[r2SCAN with independent particles and HSE06's gap, at 589 nm] La2Ti4O11 (P21), gap: HSE06, wavelength: 589, thickness: 500: index of refraction at λ = 589 nm (if hν is below the direct bandgap) = 2.43, double refraction at 589 nm (if that is longer than the direct-gap wavelength) = 0.148